ScTiSnC [P-3m1] | DFT-r2SCAN | D(EF): 0.53 per eV per atom
KBaBiUO7 [Imma] | DFT-HSE06 | mean atomic volume: 16.5 Å^3/atom
Cs3AlO3 [P2_1/c] | DFT-r2SCAN | root-mean-square displacement of Cs along one axis at 0 K: 0.049 Å | root-mean-square displacement of Al along one axis at 0 K: 0.050 Å | root-mean-square displacement of O along one axis at 0 K: 0.070 Å
La4CrOSe6 [Pmn21] | DFT-r2SCAN | ΔEf: -2.28 eV atom⁻¹